Within GLLB-SC, orthorhombic RbTl$_5$Cl$_5$Br in Pmmm, #47 (remark: doubtful) is found to have a harmonic average of the effective mass of holes over crystal directions of 0.573 m₀.